DFT results

ordered Pb2CdS1.5Se1.5 in C2/m
functional: r2SCAN
closest atom–atom distance: 2.713 angstrom

CoFeSb4 in P2/m
functional: PBEsol
closest atom–atom distance: 2.518 angstrom